Computed values

With r2SCAN, we obtain for V<sub>3</sub>FeO<sub>6</sub> (vanadium iron oxide) in R3 a density of 5.072 g/cm³, a mean distance to the nearest neighbour of 1.956 Å, a lattice constant a of 5.017 Å, a lattice constant c of 13.73 Å, a mean distance from Fe to its 6 nearest neighbours of 2.087 Å and a mean distance from V to its 6 nearest neighbours of 1.997 Å.

Calculations on Ta<sub>3</sub>TiC<sub>4</sub> (tantalum titanium carbide) in Pm-3m with r2SCAN yield a density of 12.14 g/cm³, a mean distance to the nearest neighbour of 2.219 Å, a lattice constant a of 4.438 Å and a mean distance from the Ti site to its 6 nearest neighbours of 2.219 Å.

Calculations on CdHgSSe in R3m with r2SCAN yield a density of 6.420 g/cm³, a mean distance to the nearest neighbour of 2.596 Å, a lattice constant a of 4.263 Å, a lattice constant c of 41.80 Å and a mean distance from the Hg site to its 4 nearest neighbours of 2.607 Å.

With r2SCAN+rVV10, we obtain for amorphous 53SiO<sub>2</sub>–32GeO<sub>2</sub>–15CaO (mol%) (remark: a learned potential made the glass) a density of 2.957 g/cm³, a Young's modulus of 60.976 GPa, a mean coordination of the cations of 4.368, a mean bond length of 1.830 Å and a formation energy of -2.604 eV/atom.

With r2SCAN+rVV10, we obtain for amorphous Al72Si12Hf9Ta7 oxide (remark: a learned potential made the glass) a density of 4.267 g/cm³, a Young's modulus of 132.482 GPa, a mean coordination of the cations of 4.791, a mean bond length of 1.843 Å and a formation energy of -3.207 eV/atom.

With r2SCAN, we obtain for MgCdHgSe<sub>3</sub> (magnesium cadmium mercury selenide) in Imm2 a density of 5.638 g/cm³, a mean distance to the nearest neighbour of 2.619 Å, a lattice constant a of 4.320 Å, a lattice constant b of 4.321 Å, a lattice constant c of 18.12 Å and a mean distance from the Se site to its 4 nearest neighbours of 2.636 Å.

Calculations on KLaTe<sub>2</sub> (potassium lanthanum telluride) in R-3m with SCAN yield a density of 4.61 g/cm³.

With r2SCAN, we obtain for Ba<sub>2</sub>YBiO<sub>6</sub> (barium yttrium bismuth oxide) in C2/m a density of 7.00 g/cm³, an energy above competing phases of -92 meV/atom and a cohesive energy of 5.43 eV/atom.

With r2SCAN+rVV10, we obtain for Ag<sub>2</sub>ZnCoS<sub>3</sub> (silver zinc cobalt sulfide) in Ima2 a density of 5.83 g/cm³, an energy above competing phases of 88 meV/atom, a cohesive energy of 3.60 eV/atom and a states at Fermi level of 0.07 per eV per atom.

Calculations on SmRh<sub>3</sub>Si<sub>2</sub> (samarium rhodium silicide) in P6/mmm with r2SCAN yield a density of 8.86 g/cm³, an energy above competing phases of 45 meV/atom and a states at Fermi level of 0.24 per eV per atom.

Calculations on Y(NO3)3 in P21/c with r2SCAN+rVV10 yield a density of 2.88 g/cm³, an energy above competing phases of -96 meV/atom and a cohesive energy of 4.50 eV/atom.

Calculations on Ta<sub>2</sub>NbTe<sub>6</sub> (tantalum niobium telluride) in C2/m with r2SCAN+D4 yield a density of 8.31 g/cm³, an energy above competing phases of -5 meV/atom and a states at Fermi level of 0.37 per eV per atom.